Calculated properties

* PdLa (I41/amd), species: H2 O2: r2SCAN energy given off on taking up H2 1.51 eV per molecule, mass that the first step takes up as H2 0.33 %, energy given off on taking up O2 11.34 eV per molecule, mass that the first step takes up as O2 3.9 %